Computed values

Within HSE06+SOC, electrons in CoPSe [Pbca] is found to have a maximum power factor divided by relaxation time at 300 K with a Seebeck coefficient magnitude of at least 100 μV/K of 5.6 ×10¹⁰ W/(m K² s).
Mobile electrons in Ag2MgSiTe4 [I-42m, no. 121] was studied in r²SCAN+SOC (remark: The undoped crystal's own electrons and holes change the coefficient by 10 μV/K or more up to 10¹⁸ per cm³ at 900 K, and the second set's often at heavier doping and lower temperature too. Those values hang on the gap, and on giving electrons and holes the same relaxation time. r2SCAN usually makes a gap too narrow. HSE06 gives these bands a gap of 1.22 eV), where its maximum power factor divided by relaxation time at 300 K with a Seebeck coefficient magnitude of at least 100 μV/K equals 5.5 ×10¹⁰ W/(m K² s).
Within r²SCAN+SOC, holes in C6H8AgN3O2 [P21, no. 4] is found to have a maximum power factor per unit relaxation time (PF/τ) at 300 K of 11 ×10¹⁰ W/(m K² s), a maximum power factor per unit relaxation time (PF/τ) at 600 K of 11 ×10¹⁰ W/(m K² s) and a maximum power factor per unit relaxation time (PF/τ) at 900 K of 9.9 ×10¹⁰ W/(m K² s).
Holes in Sr2InGaS5 [Cmc21, no. 36] was studied in HSE06+SOC, where its maximum power factor per unit relaxation time (PF/τ) at 300 K equals 8.4 ×10¹⁰ W/(m K² s).
Mobile electrons in Li10B14O25Cl2 [F23, no. 196] was studied in r²SCAN+SOC, where its maximum power factor per unit relaxation time (PF/τ) at 300 K equals 3.6 ×10¹⁰ W/(m K² s), its maximum power factor per unit relaxation time (PF/τ) at 600 K equals 4.4 ×10¹⁰ W/(m K² s) and its maximum power factor per unit relaxation time (PF/τ) at 900 K equals 3.7 ×10¹⁰ W/(m K² s).
Within HSE06+SOC, holes in Sr2Hf7O16 [R-3, no. 148] is found to have a maximum power factor per unit relaxation time (PF/τ) at 300 K of 6.8 ×10¹⁰ W/(m K² s) and a maximum power factor per unit relaxation time (PF/τ) at 600 K of 13 ×10¹⁰ W/(m K² s).
Mobile electrons in BST50 [P4/mmm, no. 123] was studied in HSE06+SOC, where its maximum power factor per unit relaxation time (PF/τ) at 300 K equals 23 ×10¹⁰ W/(m K² s), its maximum power factor per unit relaxation time (PF/τ) at 600 K equals 64 ×10¹⁰ W/(m K² s) and its maximum power factor per unit relaxation time (PF/τ) at 900 K equals 100 ×10¹⁰ W/(m K² s).
Within r²SCAN+SOC, electrons in 2H-SiC [P63mc] is found to have a maximum power factor divided by relaxation time at 600 K with a Seebeck coefficient magnitude of at least 100 μV/K of 15 ×10¹⁰ W/(m K² s) and a maximum power factor divided by relaxation time at 900 K with a Seebeck coefficient magnitude of at least 100 μV/K of 30 ×10¹⁰ W/(m K² s).
Within HSE06+SOC, mobile electrons in KAu(SO4)2 [C2/c, no. 15] (remark: The electrons are so heavy that they may hop rather than move in bands, which the calculation assumes) is found to have a maximum power factor per unit relaxation time (PF/τ) at 300 K of 13 ×10¹⁰ W/(m K² s) and a maximum power factor per unit relaxation time (PF/τ) at 900 K of 17 ×10¹⁰ W/(m K² s).
Holes in Ag2Al2Te3S [C2, no. 5] was studied in r²SCAN+SOC, where its maximum power factor per unit relaxation time (PF/τ) at 300 K equals 14 ×10¹⁰ W/(m K² s), its maximum power factor per unit relaxation time (PF/τ) at 600 K equals 25 ×10¹⁰ W/(m K² s) and its maximum power factor per unit relaxation time (PF/τ) at 900 K equals 31 ×10¹⁰ W/(m K² s).
Within r²SCAN+SOC, mobile electrons in TlH5P2O8 [C2/c, no. 15] is found to have a maximum power factor per unit relaxation time (PF/τ) at 300 K of 6.5 ×10¹⁰ W/(m K² s), a maximum power factor per unit relaxation time (PF/τ) at 600 K of 7.6 ×10¹⁰ W/(m K² s) and a maximum power factor per unit relaxation time (PF/τ) at 900 K of 6.6 ×10¹⁰ W/(m K² s).
Within HSE06+SOC, mobile electrons in AgOTf [R-3, no. 148] is found to have a maximum power factor per unit relaxation time (PF/τ) at 300 K of 5.4 ×10¹⁰ W/(m K² s), a maximum power factor per unit relaxation time (PF/τ) at 600 K of 10 ×10¹⁰ W/(m K² s) and a maximum power factor per unit relaxation time (PF/τ) at 900 K of 15 ×10¹⁰ W/(m K² s).
Within HSE06+SOC, mobile electrons in beta-YDS is found to have a maximum power factor per unit relaxation time (PF/τ) at 300 K of 3.0 ×10¹⁰ W/(m K² s), a maximum power factor per unit relaxation time (PF/τ) at 600 K of 8.3 ×10¹⁰ W/(m K² s) and a maximum power factor per unit relaxation time (PF/τ) at 900 K of 16 ×10¹⁰ W/(m K² s).
Mobile electrons in chalcopyrite silver indium telluride was studied in HSE06+SOC, where its maximum power factor divided by relaxation time at 900 K with a Seebeck coefficient magnitude of at least 100 μV/K equals 5.4 ×10¹⁰ W/(m K² s).
Within r²SCAN+SOC, mobile electrons in Hg3BeSe4 [I-42m, no. 121] (remark: The undoped crystal's own electrons and holes change the coefficient by 10 μV/K or more up to 10¹⁸ per cm³ at 600 K and up to 10¹⁸ at 900 K, and the second set's often at heavier doping and lower temperature too. Those values hang on the gap, and on giving electrons and holes the same relaxation time. r2SCAN usually makes a gap too narrow. HSE06 gives these bands a gap of 0.71 eV) is found to have a maximum power factor divided by relaxation time at 900 K with a Seebeck coefficient magnitude of at least 100 μV/K of 4.2 ×10¹⁰ W/(m K² s).
Within r²SCAN+SOC, holes in SrZn2N2 [P-3m1] (remark: The undoped crystal's own electrons and holes change the coefficient by 10 μV/K or more up to 10¹⁸ per cm³ at 900 K, and the second set's often at heavier doping and lower temperature too. Those values hang on the gap, and on giving electrons and holes the same relaxation time. r2SCAN usually makes a gap too narrow. HSE06 gives these bands a gap of 1.65 eV) is found to have a maximum power factor per unit relaxation time (PF/τ) at 300 K of 11 ×10¹⁰ W/(m K² s), a maximum power factor per unit relaxation time (PF/τ) at 600 K of 36 ×10¹⁰ W/(m K² s) and a maximum power factor per unit relaxation time (PF/τ) at 900 K of 63 ×10¹⁰ W/(m K² s).
Mobile electrons in SrHfTeO6 [P-31c, no. 163] was studied in HSE06+SOC, where its maximum power factor per unit relaxation time (PF/τ) at 300 K equals 3.9 ×10¹⁰ W/(m K² s), its maximum power factor per unit relaxation time (PF/τ) at 600 K equals 12 ×10¹⁰ W/(m K² s) and its maximum power factor per unit relaxation time (PF/τ) at 900 K equals 21 ×10¹⁰ W/(m K² s).
Within HSE06+SOC, mobile electrons in CaTi2O5 [Pmmn, no. 59] is found to have a maximum power factor per unit relaxation time (PF/τ) at 300 K of 9.5 ×10¹⁰ W/(m K² s), a maximum power factor per unit relaxation time (PF/τ) at 600 K of 20 ×10¹⁰ W/(m K² s) and a maximum power factor per unit relaxation time (PF/τ) at 900 K of 29 ×10¹⁰ W/(m K² s).
Within HSE06+SOC, holes in Na2C2O4 [P21/c] is found to have a maximum power factor per unit relaxation time (PF/τ) at 300 K of 25 ×10¹⁰ W/(m K² s).
Electrons in LaTa3O9 [C2/m] was studied in HSE06+SOC, where its maximum power factor divided by relaxation time at 300 K with a Seebeck coefficient magnitude of at least 100 μV/K equals 9.3 ×10¹⁰ W/(m K² s).
Within r²SCAN+SOC, mobile electrons in Hf2Ru3Sb2 [R3m, no. 160] (remark: The undoped crystal's own electrons and holes change the coefficient by 10 μV/K or more up to 10¹⁹ per cm³ at 600 K and up to 10²⁰ at 900 K, and the second set's often at heavier doping and lower temperature too. Those values, of which some even have their sign reversed, hang on the gap, and on giving electrons and holes the same relaxation time. HSE06 gives these bands a gap of 1.05 eV) is found to have a maximum power factor per unit relaxation time (PF/τ) at 300 K of 39 ×10¹⁰ W/(m K² s), a maximum power factor per unit relaxation time (PF/τ) at 600 K of 50 ×10¹⁰ W/(m K² s) and a maximum power factor per unit relaxation time (PF/τ) at 900 K of 51 ×10¹⁰ W/(m K² s).
Within r²SCAN+SOC, mobile electrons in Ba3ZnON2 [P4/mmm, no. 123] (remark: The undoped crystal's own electrons and holes change the coefficient by 10 μV/K or more up to 10¹⁸ per cm³ at 600 K and up to 10¹⁹ at 900 K, and the second set's often at heavier doping and lower temperature too. Those values hang on the gap, and on giving electrons and holes the same relaxation time. r2SCAN usually makes a gap too narrow. HSE06 gives these bands a gap of 1.21 eV) is found to have a maximum power factor per unit relaxation time (PF/τ) at 300 K of 8.2 ×10¹⁰ W/(m K² s), a maximum power factor per unit relaxation time (PF/τ) at 600 K of 24 ×10¹⁰ W/(m K² s) and a maximum power factor per unit relaxation time (PF/τ) at 900 K of 48 ×10¹⁰ W/(m K² s).
Within HSE06+SOC, electrons in Ba2LaSnS5 [Cmc21] is found to have a maximum power factor per unit relaxation time (PF/τ) at 300 K of 0.019 ×10¹⁰ W/(m K² s).
Mobile electrons in Lu3BiO3 [C2/m, no. 12] was studied in r²SCAN+SOC (remark: The undoped crystal's own electrons and holes change the coefficient by 10 μV/K or more up to 10¹⁹ per cm³ at 300 K, up to 10²⁰ at 600 K and up to 10²¹ at 900 K, and the second set's often at heavier doping and lower temperature too. Those values, of which some even have their sign reversed, hang on the gap, and on giving electrons and holes the same relaxation time. r2SCAN usually makes a gap too narrow. HSE06 gives these bands a gap of 0.48 eV), where its maximum power factor per unit relaxation time (PF/τ) at 300 K equals 12 ×10¹⁰ W/(m K² s), its maximum power factor per unit relaxation time (PF/τ) at 600 K equals 17 ×10¹⁰ W/(m K² s) and its maximum power factor per unit relaxation time (PF/τ) at 900 K equals 16 ×10¹⁰ W/(m K² s).
Holes in NaCaIrH6 [F-43m, no. 216] was studied in r²SCAN+SOC (remark: The holes are so heavy that they may hop rather than move in bands, which the calculation assumes), where its maximum power factor per unit relaxation time (PF/τ) at 300 K equals 6.2 ×10¹⁰ W/(m K² s), its maximum power factor per unit relaxation time (PF/τ) at 600 K equals 4.3 ×10¹⁰ W/(m K² s) and its maximum power factor per unit relaxation time (PF/τ) at 900 K equals 3.2 ×10¹⁰ W/(m K² s).
Holes in AgZnPS4 [Pna21] was studied in HSE06+SOC, where its maximum power factor per unit relaxation time (PF/τ) at 300 K equals 8.0 ×10¹⁰ W/(m K² s), its maximum power factor per unit relaxation time (PF/τ) at 600 K equals 15 ×10¹⁰ W/(m K² s) and its maximum power factor per unit relaxation time (PF/τ) at 900 K equals 19 ×10¹⁰ W/(m K² s).
Holes in Bi2OSe2 [Cmc21, no. 36] was studied in r²SCAN+SOC (remark: The undoped crystal's own electrons and holes change the coefficient by 10 μV/K or more up to 10¹⁸ per cm³ at 600 K and up to 10¹⁹ at 900 K, and the second set's often at heavier doping and lower temperature too. Those values, of which some even have their sign reversed, hang on the gap, and on giving electrons and holes the same relaxation time. r2SCAN usually makes a gap too narrow. HSE06 gives these bands a gap of 0.79 eV), where its maximum power factor divided by relaxation time at 300 K with a Seebeck coefficient magnitude of at least 100 μV/K equals 6.1 ×10¹⁰ W/(m K² s).
Within HSE06+SOC, holes in Ba(H2PO2)2 [Ccce] is found to have a maximum power factor per unit relaxation time (PF/τ) at 300 K of 8.2 ×10¹⁰ W/(m K² s), a maximum power factor per unit relaxation time (PF/τ) at 600 K of 16 ×10¹⁰ W/(m K² s) and a maximum power factor per unit relaxation time (PF/τ) at 900 K of 21 ×10¹⁰ W/(m K² s).
Holes in Pb2O(OH)I [C2/m, no. 12] was studied in HSE06+SOC, where its maximum power factor per unit relaxation time (PF/τ) at 300 K equals 17 ×10¹⁰ W/(m K² s), its maximum power factor per unit relaxation time (PF/τ) at 600 K equals 33 ×10¹⁰ W/(m K² s) and its maximum power factor per unit relaxation time (PF/τ) at 900 K equals 43 ×10¹⁰ W/(m K² s).
Within HSE06+SOC, mobile electrons in RuSi2 [Cmce, no. 64] is found to have a maximum power factor divided by relaxation time at 300 K with a Seebeck coefficient magnitude of at least 100 μV/K of 8.0 ×10¹⁰ W/(m K² s).
Mobile electrons in Cs2Hg3Ge2S8 [P-1, no. 2] was studied in r²SCAN+SOC, where its maximum power factor per unit relaxation time (PF/τ) at 300 K equals 5.8 ×10¹⁰ W/(m K² s), its maximum power factor per unit relaxation time (PF/τ) at 600 K equals 14 ×10¹⁰ W/(m K² s) and its maximum power factor per unit relaxation time (PF/τ) at 900 K equals 22 ×10¹⁰ W/(m K² s).
Within r²SCAN+SOC, mobile electrons in Ba4Zr3O10 [I4/mmm, no. 139] is found to have a maximum power factor divided by relaxation time at 600 K with a Seebeck coefficient magnitude of at least 100 μV/K of 14 ×10¹⁰ W/(m K² s).